Simulation summary

r2SCAN shifted to the HSE06 gap gives CaHfIrO$_{6}$ in #163 a refractive index at 589 nm (across c) of 3.11 and a refractive index at 589 nm (along c) of 2.66. r2SCAN+D3(BJ) predicts that TlSeS in #14 has a hole mass (harmonic mean over directions) of 0.468 m_e. r2SCAN+rVV10 predicts that GaSbCl$_{6}$ in #14 has an electrons per atom (filled shells, Ga 4s) of 0.9, a band centre from the valence band top (filled shells, Ga 4s) of -7.95 eV, an electrons per atom (filled shells, Ga 4p) of 1.5, an electrons per atom (filled shells, Sb 5s) of 1.9, a band centre from the valence band top (filled shells, Sb 5s) of -6.76 eV and an electrons per atom (filled shells, Sb 5p) of 2.0. r2SCAN+U predicts that a N$_{i}$ center in BaLa$_{8}$CoSi$_{6}$O$_{26}$ in #143 has a change of the cell's net moment with one N atom added of -1 μB. r2SCAN+rVV10 gives MnGaAlSe$_{4}$ in #82 (temp. 600 K) a median free path (heat carriers) of 40 nm, a median speed (heat carriers) of 2.2 km/s and a median lifetime (heat carriers) of 17 ps. DFT-PBEsol gives Cs5AuO2Te in P4/mmm (+1.5% uniaxial strain along [001]) (remark: doubtful) a hole mass (harmonic mean over directions) of 1.694 m_e. r2SCAN+rVV10 predicts that NiC$_{2}$N$_{2}$H$_{4}$S$_{4}$ in #14 has an electron density of states mass of 6.4 m_e, an effective density of conduction states at 300 K of 4e+20 per cm³, a distance to the next conduction band of 0.00 eV, a hole density of states mass of 22 m_e, an effective density of valence states at 300 K of 2.5e+21 per cm³ and a distance to the next valence band of 0.00 eV. HSE06 + SOC gives mobile electrons in pyrochlore Ca$_{2}$Sb$_{2}$O$_{7}$ a Seebeck coefficient at 600 K (doping 1e+18 per cm³) of -429 μV/K, a Seebeck coefficient at 600 K (doping 1e+19 per cm³) of -237 μV/K and a Seebeck coefficient at 600 K (doping 1e+20 per cm³) of -83 μV/K. DFT-r2SCAN predicts that Ca$_{2}$ZnZrS$_{5}$ in #36 has a bulk modulus of 44 GPa. DFT-r2SCAN predicts that TiCuGe$_{2}$ in #129 has a states at the Fermi level per eV per atom of its element (Ti 3d) of 1.18, a states at the Fermi level per eV per atom of its element (Cu 3d) of 0.15, a states at the Fermi level per eV per atom of its element (Ge 4s) of 0.021 and a states at the Fermi level per eV per atom of its element (Ge 4p) of 0.25. SCAN0 predicts that Cd$_{2}$MgS$_{2}$Te in #44 has a computed band gap of 2.57 eV. DFT-r2SCAN gives MgNi$_{2}$In$_{2}$ in #11 an interband ε2 (0.5 eV) of 50, an interband ε2 (0.75 eV) of 30, an interband ε2 (1 eV) of 22, an interband ε2 (1.25 eV) of 16, an interband ε2 (1.5 eV) of 13 and an interband ε2 (2 eV) of 12. phonons alone in r2SCAN, at 300 K gives La$_{4}$Ge$_{2}$As in #122 a mean free path of electrons at 300 K in r2SCAN, with any correction for spin-orbit coupling of 1.3 nm and a phonon-limited resistivity at 300 K in r2SCAN, with any correction for spin-orbit coupling of 289.65 μΩ cm. MACE-MPA-0 (machine-learned potential) predicts that La$_{2}$Zn$_{3}$InAl$_{4}$ in #38 has a volume of 21.2 Å³ per atom. r2SCAN+U gives MnCrAsO$_{6}$ in #102 a highest mode slope of 5.0 cm-1/GPa, a highest mode Gruneisen parameter of 1.46, a least Gruneisen parameter of modes from 50 cm-1 of -4.6 and a bulk modulus of 240 GPa. DFT-HSE06 predicts that BaMg$_{2}$O$_{3}$ in #71 (under biaxial strain of -2.25% in the (010) plane, other dimensions fixed) has a computed smallest direct gap of 5.104 eV.